First-principles data

TASK run on Ta₃Zr₅Ba₃LiO₂₁ in Cmc2₁ finished: theoretical offset of the lowest direct gap above the band gap from the TASK meta-GGA = 0.00 eV